DFT results

When the tantalum nitride (001) (rock salt structure)–indium(101) interface is calculated with r2SCAN+rVV10, the contact angle (CA) is 0 degrees and the equilibrium interface separation deq is 2.72 angstrom.